Formula  Space group  System  Theory  Remark  Result
Y$_3$Si$_5$ on Si(110), with Sb segregated at the interface  -  -  DFT-r2SCAN  -  interface energy 1.00 J/m²
CuNbTaTe$_4$  Pm  -  DFT-r2SCAN  -  unscreened plasma energy of free electrons 2.16 eV; least unscreened plasma energy over polarisations 1.34 eV; lowest plasmon 18.15 eV; sunlight absorbed by an opaque piece 60 %; daylight through a 10 nm film 41 %; width of hyperbolic range 0.00 eV
ordered Sc$_{0.625}$Al$_{0.375}$N  Pmmm  -  GW (G0W0@HSE06)  -  computed band gap 1.7 eV
MnO$_4$Sc$_2$  Fd-3m  -  r²SCAN+U  -  distance to the next valence band of its spin 0.00 eV
Cl$_6$DyNa$_3$  P2$_1$/c  chlorine vacancy, site 4e at 0.25 0.69 0.42  DFT-HSE06  4f levels left out  transition level above valence band (+1/0) 5.37 eV; transition level below conduction band (+1/0) 1.39 eV; transition level above valence band (0/-1) 5.71 eV; transition level below conduction band (0/-1) 1.05 eV
BeCd$_3$Te$_4$  I-42m  lithium substituting for cadmium, site 2a at 0 0 0  r²SCAN+rVV10 with HSE06 band edges  -  transition level above valence band (0/-1) 0.06 eV; transition level below conduction band (0/-1) 2.01 eV
Zn4P6ON12  I-43m  -  r²SCAN shifted to the HSE06 gap  -  refractive index at long wavelengths 1.97; electronic permittivity 3.89; refractive index at 589 nm 2.00; Abbe number 45; onset of direct absorption at 1 per μm 4.97 eV; computed onset above band gap 0.33 eV
BiCaCl$_2$O$_4$P  P-1  -  r²SCAN+rVV10  -  formation energy -2.4 eV per atom
rhombohedral MgAl$_2$Se$_4$(0001)/cubic BaSe(100)  -  -  r²SCAN+rVV10  -  work of separation 0.26 J/m²; shortest distance across 3.80 Å; interface dipole 0.01 eV
CaIn$_6$Mg  P4/mmm  -  DFT-r2SCAN  -  bulk modulus 43 GPa
Cu$_3$O$_6$V  Cmc2$_1$  at 300 K  DFT-r2SCAN  -  median speed (heat carriers along the worst direction) 1.8 km/s
Mg2Ag2Al  Immm  -  DFT-r2SCAN  -  states at the Fermi level 0.28 per eV per atom
O$_2$SScY  P4mm  at 600 K  DFT-r2SCAN  -  frequency below which heat is carried in 100 nm grains (50%) 93 cm-1; frequency below which heat is carried in 100 nm grains (90%) 381 cm-1
La3ONSe2  C2/m  at 300 K  DFT-r2SCAN  -  lattice thermal conductivity within one 100 nm grain (a) 1.6 W/(m K); lattice thermal conductivity within one 100 nm grain (b) 2.9 W/(m K); lattice thermal conductivity within one 100 nm grain (c) 1.2 W/(m K)
AlC$_2$GeTa$_4$  P-6m2  (10-11)-oriented surface, top layer half a plane of C, then Ge  DFT-r2SCAN  -  work function 4.2 eV
Rb2CuSbCl6  Fm-3m  -  r²SCAN+rVV10  -  formation energy -1.5 eV per atom